Simulation summary

Within r2SCAN+SOC, Mn2TiGa (No. 225) is found to have a μ_orb of Mn (spins ∥ a) of 0.005 μB and a μ_orb of Ti (spins ∥ a) of -0.014 μB.

hexagonal tantalum disilicide (10-10) on a spinel magnesium orthogermanate (110) substrate was studied in r2SCAN+rVV10, where its shortest distance across the interface equals 1.68 Å and its interfacial dipole shift equals -0.85 eV.

CaCrIrO6 (No. 163) was studied in r2SCAN, where its size of the Cr NMR quadrupolar coupling C_Q equals 2.59 MHz, its frequency of the uppermost Cr NQR line equals 1.37 MHz, its principal EFG component V_zz at the O site equals 5.72 ×10²¹ V/m², its η of the EFG at O equals 0.33, its size of the O NMR quadrupolar coupling C_Q equals 3.54 MHz and its frequency of the uppermost O NQR line equals 1.04 MHz.

Within r2SCAN, CaZr2IrO8 (Cmmm) is found to have a splitting between the top valence band and the next same-spin band of 0.09 eV.

antifluorite Mg2C was studied in r2SCAN, where its C 2p PDOS per atom integrated over occupied states equals 4.5 and its barycentre of the filled part of the C 2p band referenced to the valence band edge E_v equals -1.77 eV.

Within r2SCAN+U, KMnF4 (No. 14) (temperature: 300 K) is found to have a grain-interior phonon thermal conductivity parallel to a at 100 nm grain size of 0.81 W/m·K, a lattice thermal conductivity κ_L of an individual 100 nm crystallite along the b axis of 1.3 W/m·K and a c-axis lattice thermal conductivity of a single 100 nm grain of 1.4 W/m·K.

Hole-type charge carriers in Li7NbO6 (No. 146) was studied in HSE06+SOC, where its thermopower at 900 K for a doping level of 1e+18 cm⁻³ equals 836 uV/K, its thermopower at 900 K for a doping level of 1e+19 cm⁻³ equals 638 uV/K, its thermopower at 900 K for a doping level of 1e+20 cm⁻³ equals 441 uV/K and its thermopower at 900 K for a doping level of 1e+21 cm⁻³ equals 253 uV/K.

Li3Ag(NO3)4 (No. 155) was studied in r2SCAN, where its mean atomic volume equals 10 A^3/atom.

Within r2SCAN+rVV10, K3Ce3GeS8 (R-3m) is found to have a size of the Ge NMR quadrupolar coupling C_Q of 6.53 MHz and a frequency of the uppermost Ge NQR line of 1.09 MHz.

Within PBEsol, MgSc2Hf(110) (No. 123) (thickness t = 11.3 Å) is found to have a γ_surf of 1.3 J m⁻².

a-(Bi2O3)0.471(BaO)0.529 was studied in r2SCAN+rVV10 (remark: a learned potential made the glass), where its density ρ equals 7.14 g/cm³.

FeTiSbO6 (No. 163) was studied in r2SCAN+U, where its electron eff. mass (ab plane) equals 3.0 m_e.

Within r2SCAN, Y3Ni2In3 (No. 189) is found to have an elastic stiffness constant C11 of 119 GPa, an elastic stiffness constant C12 of 66.2 GPa, an elastic stiffness constant C13 of 61.1 GPa, an elastic stiffness constant C33 of 95.1 GPa and an elastic stiffness constant C44 of 49.9 GPa.

Within r2SCAN, MnPd4PtAs (No. 123) is found to have an interband contribution to ε_2 at 3 eV of 12 and an interband contribution to ε_2 at 5 eV of 5.5.

Within r2SCAN, Ra2CaAmO6 (No. 14) is found to have a mean atomic volume of 17 A^3/atom.

Li2AgReCl8 (No. 10) was studied in r2SCAN+rVV10, where its electron effective mass m* equals 0.59 m_e.

Y6As2PTe3 (No. 2) was studied in HSE06, where its DOS within ~0.4 eV of E_F equals 0.301 states/eV per atom.

SrB4O7 (No. 31) was studied in r2SCAN, where its m*_DOS (electrons) equals 1.4 m_e, its conduction band effective density of states N_c at 300 K equals 4.1e+19 per cm³, its energy offset of the second conduction band from the first equals 0.27 eV, its effective hole mass equals 5.2 m_e, its hole DOS effective mass equals 10 m_e and its N_v at 300 K equals 8.4e+20 per cm³.

CdZn2Sn3N6 (C222) was studied in r2SCAN+rVV10, where its ΔH_f equals 0.0 eV per atom.

Within PBEsol, Pb5S3SeTe (No. 44) (remark: doubtful: the gap is so narrow that the bands may be crossed or inverted) is found to have a theoretical minimum direct band gap of 0.057 eV.

AuTeI3 (P1) was studied in r2SCAN+rVV10, where its ⟨q_Bader⟩(Au) equals 0.03 e, its ⟨q_Bader⟩(Te) equals 0.43 e and its ⟨q_Bader⟩(I) equals -0.15 e.

Within r2SCAN+U, YTiO3 (Cc) is found to have a B/G ratio of 2.00, a longitudinal speed of sound of 7.09 km/s, a transverse acoustic velocity of 3.88 km/s, a mean sound velocity v_m of 4.33 km/s, a Θ_D of 552 K and a theoretical minimum κ_L of 1.5 W/m·K.

Within r2SCAN+rVV10, 1T-PtS2 is found to have a density ρ of 7.68 g/cm³, an energy relative to the most stable decomposition products of -98 meV atom⁻¹ and a cohesive energy of the solid of 4.54 eV per atom. When it is measured, the density is 7.66 g/cm³ (298 K) and the cohesive energy is 4.25 eV per atom (heats of formation).

Sr2Au4ZnSn3 (No. 115) was studied in r2SCAN, where its theoretical SOC-corrected band gap equals 0.00 eV.

NaCuRhF6 (No. 102) was studied in r2SCAN, where its energy above the ground-state hull equals 25 meV atom⁻¹, its cohesive energy of the solid equals 3.82 eV per atom and its density ρ equals 4.62 g/cm³.

Ba5Ho8Mn4O21 (No. 87) was studied in r2SCAN+U (remark: 4f levels left out), where its energy above the ground-state hull equals 0.0 meV atom⁻¹, its density ρ equals 7.80 g/cm³ and its M_tot (excl. 4f) equals 0.00 μB per formula unit.

MgZn2Sb2 (No. 164) was studied in HSE06, where its theoretical energy band gap equals 0.0 eV.

CrSeS (No. 187) was studied in r2SCAN, where its Curie–Weiss temperature equals -1020 K.

Within r2SCAN+D3, Hf4Te5 (P63/mmc) is found to have a ΔH_f of -0.8 eV per atom.

LaFe2C2(010) (No. 70) (thickness t = 6.4 Å) was studied in PBEsol, where its γ_surf equals 1.8 J m⁻².

Within r2SCAN, Co5B2 (No. 65) (remark: doubtful: it relaxed to a cell whose proportions differ from the given one's by over 8%) is found to have a DOS within ~0.2 eV of E_F of 0.701 states/eV per atom, a degree of spin polarisation around E_F of -62.53 %, a largest local spin magnetic moment μ_spin of 2.139 μB and a μ_orb of the most magnetic element of 0.054 μB.

Li2IBr (No. 122) was studied in TASK (remark: doubtful), where its electron effective mass m* equals 0.50 m_e.